Calculated properties

| Formula | Space group | Case | Theory | Remark | Result | expt. |
|---|---|---|---|---|---|---|
| BAs (110) on a Ca$_{3}$BiN (100) substrate, lattice match 2 | - | - | r2SCAN+rVV10 | - | interface separation energy 1.50 J/m²; closest atomic contact across the interface 1.44 angstrom; interfacial dipole energy 2.21 eV | - |
| InGa$_{2}$AuP$_{4}$ (indium gallium gold phosphide) | P$\bar{4}$2m | - | PET-OMat-S (machine-learned potential) | - | E$_{f}$ -0.15 eV/atom | - |
| KRaSiO$_{3}$(OH) | P2$_{1}$ | - | DFT (r2SCAN) | - | 2p orbital population per O atom (occupied states) 5.2; oxygen 2p band centre (filled states only, valence band top at zero) -1.96 eV | - |
| K$_{3}$SbSeS$_{3}$ | R3c | at 300 kelvin | r2SCAN+rVV10 | - | median free path of the heat carriers 2.0 nm; median speed of heat-carrying phonons 1.3 km/s; median relaxation time τ of the heat carriers 1.6 ps | - |
| MgPt2Al9 | I41/amd | - | DFT (r2SCAN) | - | unscreened Drude plasma energy 3.56 eV; minimum unscreened plasma energy over polarizations 3.23 eV; lowest plasmon energy ħω_pl 16.98 eV; Q$_{LSP}$ (−ε′/ε″) at 633 nm 0.39; percentage of solar radiation absorbed by an opaque slab 31 %; visible light transmittance of a 10 nm film 13 % | - |
| Na$_{6}$MnO$_{4}$ (sodium manganese oxide) | P6$_{3}$mc | - | r2SCAN+U and HSE06 | - | maximum polar-mode LO frequency ω$_{LO}$ 562 cm-1 | - |
| MgTa$_{3}$Ru$_{4}$ intermetallic | I4/mmm | - | DFT (r2SCAN) | - | bulk modulus B$_{0}$ 242 GPa | - |
| LuNiBC | P4/nmm | - | DFT (r2SCAN) | - | nearest-neighbour B–C distance 1.49 angstrom; nearest-neighbour Ni–B distance 2.07 angstrom; nearest-neighbour Lu–C distance 2.34 angstrom | - |
| Ge$_{17}$As$_{30}$Te$_{17}$Se$_{36}$ glass | - | - | r2SCAN with HSE06's shift | a learned potential made the glass | refractive index at 1550 nm 3.070 | - |
| scheelite-type LuVO$_{4}$ | - | - | r2SCAN+U | - | theoretical direct band gap 2.99 eV | LuVO4 (I41/amd): band gap = 3.8 eV (single crystal) |
| KCu$_{2}$RuBr$_{8}$ (potassium copper ruthenium bromide) | P$\bar{1}$ | - | r2SCAN+rVV10 | - | separation of the two highest valence bands in the VBM spin channel 0.26 eV | - |
| pyrochlore Bi2Sn2O7 | Fd-3m | - | DFT (r2SCAN) | - | B/G 2.20; longitudinal speed of sound 5.76 km/s; v$_{t}$ 3.06 km/s; mean sound speed 3.42 km/s; Θ$_{D}$ 427 K; minimum lattice thermal conductivity 1.2 W/mK | - |
| Ce2PdGa7 | P4mm | - | DFT (r2SCAN) | the magnetic order is undecided | largest local moment 1.01 Bohr magnetons; spontaneous magnetization 0.09 T; abs((N_↑ − N_↓)/(N_↑ + N_↓)) at E$_{F}$ 17 % | - |
| ZrGe2O6 | C2/c | Ge on Zr's site, in the growth that favours it most | r2SCAN with HSE06 band edges | - | E$_{f}$(q = +2, E$_{F}$ = E$_{VBM}$) -0.11 eV; E$_{f}$(q = +1, E$_{F}$ = E$_{VBM}$) -0.26 eV; E$_{f}$(q = 0, E$_{F}$ = E$_{VBM}$) 0.86 eV; E$_{f}$(q = -1, E$_{F}$ = E$_{VBM}$) 5.93 eV; E$_{f}$(q = -2, E$_{F}$ = E$_{VBM}$) 10.68 eV | - |
| In$_{2}$Al$_{2}$PAs$_{3}$ | P3m1 | (10$\bar{1}$0)-plane biaxial strain: -1.2% | DFT (r2SCAN) | - | min. optical phonon freq. at Γ (imag. as negative) 41.90 cm-1 | - |
| ZrSe3 | Cmcm | - | r2SCAN and r2SCAN+rVV10 | - | high-frequency dielectric constant 9.11; ionic dielectric constant 3.14; RI 3.02; Δn 0.820; optical reflectivity at photon energies below E$_{g}$ 0.252; α$_{el}$ 17.0 Å³ per formula unit | - |
| Zr$_{33.33}$O$_{66.67}$ glass | - | Ni interstitial, site-to-site average | hybrid DFT (HSE06) | this method missed its lab check; a learned potential made the glass | vertical level position in the gap measured from E$_{V}$, charge change 0 to +1 2.81 eV; vertical charge transition level below the CBM, charge 0 to +1 2.40 eV | - |
| Mg$_{3}$Zn$_{4}$S$_{7}$ (magnesium zinc sulfide) | Cm | neutral Zn vacancy (site 2 of 4), 42-atom simulation cell, with respect to the elemental phases | DFT (LDA) | doubtful: it includes the strain energy of another functional's geometry | formation energy E$_{f}$ 4.54 eV | - |
| RuSrF6 | No. 166 | - | DFT (r2SCAN) | - | E$_{f}$ -2.87 eV/atom | - |
| C12H12NaO12Y | C2221 | - | r2SCAN+rVV10 | - | m*$_{h}$,∥c 1.0 mₑ | - |
| 4H-SiC | P6$_{3}$mc | pair made of a H interstitial and vanadium substituting for Si | DFT (r2SCAN) | - | (2+/1+) charge transition level above the VBM 0.55 eV; (1+/0) charge transition level above the VBM 1.05 eV; (0/1−) charge transition level above the VBM 1.75 eV; (1−/2−) charge transition level above the VBM 2.26 eV | - |
| FrNiO$_{2}$ (francium nickel oxide) | C2/m | - | r2SCAN+U shifted to the HSE06 gap | - | direct absorption onset at α = 1 μm⁻¹ 3.08 eV; theoretical onset–gap separation (E$_{onset}$ − E$_{gap}$) 0.01 eV; direct absorption onset at α = 10 μm⁻¹ 3.09 eV; direct optical absorption coefficient α at λ = 589 nm 0.00 per μm; ideal solar conversion efficiency of a 0.5 micron thick PV cell without phonon-assisted absorption 3.7 % | - |
| Ba$_{4}$P$_{2}$O | Cmce | CB electrons | HSE06+SOC | - | largest ratio of power factor to scattering time at room temperature 3.6 ×10¹⁰ W/(m K² s); largest ratio of power factor to scattering time at 600 K 9.1 ×10¹⁰ W/(m K² s); largest ratio of power factor to scattering time at 900 K 16 ×10¹⁰ W/(m K² s) | - |
| Al$_{4}$NP$_{2}$As | Pmm2 | - | r2SCAN0 | - | theoretical lowest direct bandgap 2.482 eV | - |